First-principles data

We ran GGA-PBEsol on TaNi4Al5 [P4/mmm, no. 123] and found that its unit cell volume (Z = 1) is 126.2 Å³ and its volume per atom is 12.62 Å³. We ran r²SCAN on Tl2SnCl6 [Fm-3m, no. 225] and found that its volume of the conventional unit cell is 1007 Å³ and its number of atoms in the cell is 36. We ran r²SCAN on Ta3NbO10 [Pm] and found that its volume of the conventional unit cell is 241.8 Å³, its number of formula units Z is 1 and its volume per atom is 17.27 Å³. When Sr2Ca2SiGeO8 [C2, no. 5] is calculated with MACE-MPA-0 (machine-learned potential), the cell volume is 420.1 Å³, the number of atoms in the cell is 28 and the volume per atom is 15.01 Å³. We ran GGA-PBEsol on VNiGe [Pnma, no. 62] and found that its unit cell volume is 151.5 Å³, its number of atoms in the cell is 12 and its volume per atom is 12.63 Å³. We ran r²SCAN on SnGe2N4 [Pm, no. 6] and found that its cell volume is 190.4 Å³ and its number of atoms in the cell is 14. We ran HSE on BaSrSnO4 [I4mm] and found that its cell volume (14 atoms) is 218.0 Å³. When Cd2Zr2Zn [I4/mmm, no. 139] is calculated with GGA-PBEsol, the unit cell volume (10 atoms) is 193.4 Å³. We ran r²SCAN on cubic perovskite CsMgF3 and found that its cell volume V (5 atoms) is 74.08 Å³. We ran SCAN on CuAuAl2Se4 [I-4] and found that its volume of the unit cell is 362.9 Å³, its number of formula units Z is 2 and its volume per atom is 22.68 Å³. We ran GGA-PBE on SrBaZr2O6 [P4/mmm] and found that its volume of the conventional unit cell is 148.3 Å³ and its number of atoms in the cell is 10. We ran PET-OMAD-S (machine-learned potential) on CaSr2Bi2 [P-3m1] and found that its cell volume (5 atoms) is 187.2 Å³ and its volume per atom is 37.45 Å³. When Mo3VS7Te [Pm, no. 6] is calculated with optPBE-vdW, the cell volume V is 233.9 Å³ and the number of formula units Z is 1. We ran vdW-DF-cx on Ta3Pd [Cmmm, no. 65] and found that its unit cell volume (Z = 2) is 134.9 Å³. When Pb2FeTaO6 [I4mm, no. 107] is calculated with r²SCAN+U, the unit-cell volume is 266.2 Å³ and the number of formula units Z is 2. When Zn15RhO16 [Cm, no. 8] is calculated with r²SCANh, the cell volume is 762.9 Å³ and the number of formula units Z is 2.